DFT results

r2SCAN+rVV10 run on Y6Rh2Te3S (C2/m) finished: ε_1 at 633 nm = 10, optical dielectric constant (imaginary part, 633 nm) = 4.8
r2SCAN meta-GGA run on Sc3NiPt2Sn3 (P-62m) finished: ε_1 at 633 nm = 6.8, optical dielectric constant (imaginary part, 633 nm) = 22